Computed values

* CoMnAlO4 (space group P4122): r²SCAN+U shifted to the HSE06 gap ordinary-ray index of refraction at a wavelength of 589 nm 2.21, refractive index n in the crystallographic c direction at λ = 589 nm 2.20